Simulation summary

YCrSi (space group P4/nmm) was studied in PBEsol+DMFT (remark: not the ground state), where its Sommerfeld coefficient γ equals 15.846 mJ/(mol K²).

Within r²SCAN, LaIr2Si2N (space group I4/mmm) is found to have a hull distance of 0.0 meV/atom, a cohesive energy per atom of 6.64 eV atom⁻¹, a density of states at the Fermi level of 0.32 per eV per atom, a bare Sommerfeld coefficient of 4.50 mJ/(mol K²), a D_calc of 10.26 g/cm^3 and a formation enthalpy with spin-orbit coupling of -1.242 eV atom⁻¹.

Within r²SCAN, Ba2CuWO6 (space group I4/mmm) is found to have a vibrational entropy at 50 K of 21 J/(mol K), a vibrational entropy at 100 K of 72 J/(mol K), a vibrational entropy at 200 K of 168 J/(mol K), a vibrational entropy at 298 K of 242 J/(mol K), a vibrational entropy at 600 K of 397 J/(mol K) and a vibrational entropy at 1000 K of 520 J/(mol K).

Within r2SCAN, harmonic, at constant volume, Sr2SnSe4 (space group Ama2) is found to have a harmonic vibrational heat capacity at 298 K calculated with r2SCAN of 168.7 J/(mol K).

Within r²SCAN, ZrCuAu2Zn2 (space group P-3m1) is found to have a hull distance of 59 meV/atom, a cohesive energy per atom of 3.55 eV atom⁻¹, a density of states at the Fermi level of 0.57 per eV per atom, a bare Sommerfeld coefficient of 8.10 mJ/(mol K²), a D_calc of 11.46 g/cm^3 and a formation enthalpy with spin-orbit coupling of -0.345 eV atom⁻¹.

Ni6CuZn (space group P-6m2) was studied in r²SCAN, where its hull distance equals 49 meV/atom, its cohesive energy per atom equals 4.17 eV atom⁻¹, its density of states at the Fermi level equals 0.71 per eV per atom, its bare Sommerfeld coefficient equals 13.36 mJ/(mol K²) and its D_calc equals 9.19 g/cm^3.

Within PET-OMAD-S (machine-learned potential), RhAsS (space group P2_13) is found to have a frequency of the lowest Γ-point optical mode (negative values denote imaginary frequencies) of 132.6 cm⁻¹, an average linear thermal expansion coefficient at room temperature of 7.062 ppm/K, a mode-averaged Grüneisen parameter at room temperature of 1.379, a heat capacity Cp at room temperature of 67.02 J/(mol K) and a S(298.15 K) of 74.19 J/(mol K).

a Mn3Ge2(10-11) slab (space group R-3m) (slab thickness = 4.2 Å) was studied in PBEsol+DMFT, where its Sommerfeld coefficient γ equals 39.350 mJ/(mol K²).

Within r²SCAN, NiGe (space group P6_3/mmc) is found to have a constant-volume heat capacity (Cv, 50 K) of 12.2 J/(mol K), a constant-volume heat capacity (Cv, 100 K) of 29.8 J/(mol K), a constant-volume heat capacity (Cv, 200 K) of 43.0 J/(mol K), a constant-volume heat capacity (Cv, 298 K) of 46.6 J/(mol K), a constant-volume heat capacity (Cv, 600 K) of 49.0 J/(mol K) and a constant-volume heat capacity (Cv, 1000 K) of 49.6 J/(mol K).

Within r2SCAN+rVV10, C5H6AgClN2O4 (space group P-1) is found to have a constant-volume heat capacity (Cv, 50 K) of 70 J/(mol K), a constant-volume heat capacity (Cv, 100 K) of 106 J/(mol K), a constant-volume heat capacity (Cv, 200 K) of 160 J/(mol K), a constant-volume heat capacity (Cv, 298 K) of 211 J/(mol K), a constant-volume heat capacity (Cv, 600 K) of 321 J/(mol K) and a constant-volume heat capacity (Cv, 1000 K) of 388 J/(mol K).

Within r²SCAN, ZrTiAu2Ge4 (space group P4mm) is found to have a hull distance of 113 meV/atom, a cohesive energy per atom of 4.42 eV atom⁻¹, a density of states at the Fermi level of 0.40 per eV per atom, a bare Sommerfeld coefficient of 7.60 mJ/(mol K²), a D_calc of 9.81 g/cm^3 and a formation enthalpy with spin-orbit coupling of -0.332 eV atom⁻¹.

Within r²SCAN, HfTaMo4 (space group Cmmm) is found to have a hull distance of 33 meV/atom, a cohesive energy per atom of 6.28 eV atom⁻¹, a density of states at the Fermi level of 0.48 per eV per atom, a bare Sommerfeld coefficient of 6.78 mJ/(mol K²), a D_calc of 12.29 g/cm^3 and a formation enthalpy with spin-orbit coupling of -0.145 eV atom⁻¹.

Within r2SCAN+rVV10, harmonic, at constant volume, InGeTe (space group P3m1) is found to have a harmonic vibrational heat capacity at 298 K calculated with r2SCAN of 73.8 J/(mol K).

Within r2SCAN+rVV10, amorphous Si82B18 oxide (remark: a learned potential made the glass; the cells have voids) is found to have a S_vib(300 K) of 1.68 k_B per atom and a zero-point energy per atom of 109 meV/atom.

Within PBEsol+DMFT, VMoFe2 (space group P4/mmm) is found to have a Sommerfeld coefficient γ of 6.308 mJ/(mol K²).

Within r²SCAN, CuCdVO4 (space group Cmcm) is found to have a constant-volume heat capacity (Cv, 50 K) of 36.4 J/(mol K), a constant-volume heat capacity (Cv, 100 K) of 73.5 J/(mol K), a constant-volume heat capacity (Cv, 200 K) of 115.5 J/(mol K), a constant-volume heat capacity (Cv, 298 K) of 137.2 J/(mol K), a constant-volume heat capacity (Cv, 600 K) of 162.4 J/(mol K) and a constant-volume heat capacity (Cv, 1000 K) of 170.1 J/(mol K).